Simulation summary

crystal & symmetry & case & functional & remark & result \\
\hline
MgYZn₂Hg & I4̄m2, #119 & - & GGA-PBEsol & - & V/N 20 Å³ per atom \\
Cr₂CoNi₉ & P4/mmm, #123 & - & r²SCAN+SOC & - & μ_orb of Co (spins ∥ c) 0.071 μB; cobalt orbital moment m_orb for S ∥ a 0.075 μB \\
CaNi4P2 & R-3m & - & r²SCAN & - & unscreened free-electron (Drude) plasma energy 4.58 eV; lowest principal unscreened plasma frequency 1.50 eV; energy of the lowest plasmon mode 17.06 eV; LSPR quality factor −ε′/ε″ (λ = 633 nm) 0.24; solar-weighted absorptance of an optically thick sample 42 %; visible light transmittance of a 10 nm film 37 % \\
SrCu₂O₂ & I4₁/amd, #141 & - & r²SCAN+rVV10 & - & E_form -1.5 eV/atom \\
C₁₀H₆Te₂ & P1̄, #2 & (001) in-plane biaxial strain of -3.6% & rVV10 & - & CBM effective mass 1.30 m0 \\
Na₄PuO₄(OH)₃·2H₂O & P1̄, #2 & neutral missing Pu atom, μ_Pu at the Pu-rich limit & r²SCAN & - & unrelaxed E_form 21.40 eV; change in total magnetic moment -4 μB \\
RbAgC₂(110) & P4/mmm, #123 & 9.5-Å-thick slab & r²SCAN+rVV10 & - & surface energy γ 0.2 J/m^2 \\
Y₂Pd₂In & - & thin (100)-oriented layer, about 8 Å thick, with platinum in place of the outermost palladium & GGA-PBEsol & - & DOS near EF (about ±0.2 eV) 0.689 states/eV per atom \\
HfZrO4 & Pc & La on Hf's site next to Sr on Hf's site, an ordered alloy & r²SCAN & - & binding energy of the complex for La_Hf (q = 0) + Sr_Hf (q = 0) → (La_Hf-Sr_Hf) (q = 0) (energy released on pairing) 0.19 eV; binding energy of the complex for La_Hf (q = -1) + Sr_Hf (q = -2) → (La_Hf-Sr_Hf) (q = -3) (energy released on pairing) -0.45 eV \\
Hf2MnGa & P4/mmm & - & r²SCAN & - & D(EF) with spin-orbit interaction 0.19 per eV per atom \\
LaCrCl₂F₄ & I4/mmm, #139 & collinear AFM, moments changing sign from one (110) plane to the next & r²SCAN & - & V/N 23 Å³ per atom \\
Mg2Pd6Ag & P42/mnm & - & r²SCAN & - & N_4d(EF) of Pd in states/(eV·Pd atom) 0.43; N_4d(EF) of Ag in states/(eV·Ag atom) 0.040 \\
SrTiO3 & R-3c & O vacancy, in the growth that favours it most & r²SCAN with HSE06 band edges & further charges may be stable; By its imaginary polar vibration the perfect crystal would distort at 0 K, and these numbers are for the undistorted form & defect formation energy of the +2 charge state for EF at the valence band edge -6.46 eV; defect formation energy of the +1 charge state for EF at the valence band edge -3.06 eV; defect formation energy of the 0 charge state for EF at the valence band edge 0.34 eV \\
TlSe-type InGaTe2 & I4/mcm & -1% biaxial strain in the (100) plane & MACE-MPA-0 (machine-learned potential) & - & ΔE vs. the undeformed cell 0.998 meV/atom; avg. in-plane stress (+ = tension) -0.515 GPa \\
SrCaV₂O₆ & Pmc2₁, #26 & - & r²SCAN+U & - & shear modulus of elasticity 94.7 GPa; elastic modulus 241 GPa; Poisson's coefficient ν 0.27; crystal density 4.84 g/cm^3; B 178 GPa; elastic anisotropy (universal index) 0.16 \\
NbV₃Mo₄ & P4/mmm, #123 & - & r²SCAN & - & shear modulus of elasticity 68.7 GPa; elastic modulus 188 GPa; Poisson's coefficient ν 0.37; crystal density 8.77 g/cm^3; B 233 GPa; elastic anisotropy (universal index) 1.2 \\
ZrNb₂Ga₄ & I4/mmm, #139 & - & r²SCAN & - & λ_dip (reflectance) 550 nm; R_min at the reflectivity dip 45 % \\
MgPt₅Sn & P4/mmm, #123 & - & r²SCAN & - & closest Pt–Sn contact distance 2.72 Å; closest Mg–Pt contact distance 2.77 Å \\
C₁₂H₁₀Cl₃N₂Sb & P1̄, #2 & - & r²SCAN+rVV10 & - & formation energy relative to the convex hull 225 meV/atom; cohesion energy 4.87 eV/atom; crystal density 2.05 g/cm^3; formation energy with SOC -0.151 eV/atom \\
Sr4GeP4 & P-43n & - & r²SCAN+rVV10 and r²SCAN & - & max. longitudinal piezo coefficient e 0.08 C/m²; maximum longitudinal piezoelectric strain coefficient 1.3 pC/N; maximum shear piezoelectric coefficient d 2.2 pC/N; hydrostatic charge coefficient dh (absolute value) 0.0 pC/N; maximum g33 over all directions 9.5 mV m/N; max. coupling kt² 0.0 % \\
Sc₃NiRu₂In₃ & P6̄2m, #189 & - & r²SCAN & - & EFG tensor eigenvalue Vzz for Sc 2.61 ×10²¹ V/m²; (Vxx − Vyy)/Vzz at the Sc site 0.22; magnitude of the Sc quadrupole coupling constant 13.9 MHz; highest Sc NQR frequency 2.96 MHz; EFG tensor eigenvalue Vzz for Ni 3.83 ×10²¹ V/m²; (Vxx − Vyy)/Vzz at the Ni site 0.00 \\
Sr₂Ir₄GeSb₃ & P4̄m2, #115 & - & r²SCAN & - & 400–700 nm absorption cross section per volume of a sphere in water in the small-particle limit 25 μm²/μm³; 700–1350 nm absorption cross section per volume of a sphere in water in the small-particle limit 6.1 μm²/μm³ \\
PuO2(NO3) & Imm2 & - & r²SCAN+rVV10 & - & 2p orbital population per O atom (occupied states) 4.2; band center ε_2p − E_VBM of occupied O states -4.52 eV \\
ordered AgTe₀.₅Se₀.₅ & Cm, #8 & - & r²SCAN+rVV10 & - & D(EF) with spin-orbit interaction 0.19 per eV per atom \\
Ti2AlC & R-3m & - & AM05 & - & E_form -0.7 eV/atom \\
SrAu₃Sc₄O₁₂ & Im3̄, #204 & - & r²SCAN & - & average Bader charge of Sr 1.61 e; average Bader charge of Au 1.24 e; average Bader charge of Sc 2.13 e; average Bader charge of O -1.15 e \\
Rb2Er2PaTe6 & C2/m & - & r²SCAN+rVV10 & - & E_form -1.5 eV/atom \\
Sr6Ge & P21/m & - & r²SCAN & - & E_form -0.3 eV/atom \\
IrBi₂ & P2₁/c, #14 & - & r²SCAN+rVV10 & - & imaginary part of the interband dielectric function at 3 eV 26; imaginary part of the interband dielectric function at 5 eV 9.6 \\
Ag₃MnCr₂Se₆ & C2/m, #12 & - & r²SCAN & - & N_4d(EF) of Ag in states/(eV·Ag atom) 0.070; N_3d(EF) of Mn in states/(eV·Mn atom) 0.40; N_3d(EF) of Cr in states/(eV·Cr atom) 0.19; N_4p(EF) of Se in states/(eV·Se atom) 0.31 \\
TlCeCuSe3 & Cmcm & - & r²SCAN+rVV10 & - & valence-band separation Ev1 − Ev2 0.00 eV \\
Co₃Cr₄(PO₄)₆ & P1̄, #2 & - & r²SCAN+U & - & closest P–O contact distance 1.48 Å; closest Cr–O contact distance 1.89 Å; closest Co–O contact distance 2.00 Å \\